Simulation summary

[r2SCAN shifted to the HSE06 gap] Rb2HfF6 [P42/mnm]: RI at 589 nm (polarization ⊥ c) = 1.39, refractive index along the c axis at 589 nm = 1.40